Computed values

1. Cu2F2SSeSr2 in P4mm: r²SCAN conduction-band density-of-states effective mass 0.34 m_e, 300 K effective density of conduction-band states NC 4.9e+18 cm⁻³, CB1–CB2 separation 0.55 eV, effective mass (holes) 1.2 m_e, DOS effective mass m*_DOS (holes) 4.3 m_e, effective density of states at the valence band edge at 300 K 2.2e+20 cm⁻³